Formula  Symmetry  System  Method  Orientationally averaged lattice thermal conductivity κ_lat with grain-boundary scattering (d = 20 nm, T = 300 K, ML potential, BTE) [W/m·K]
Mg5SeS4  R3m  temperature: 300, grain: 20  Boltzmann equation in PET-MAD, on a structure that the potential relaxed and DFT didn't  5.84